Crystal	System	Functional	Remark	Formation energy (E_F = E_g/2) [eV]
monoclinic As2Se3	point defect v_{Se}, 4e site at (0.13, 0.62, 0.6), most favorable growth conditions for the defect	r²SCAN+rVV10 with HSE06 band edges	further charges may be stable	0.72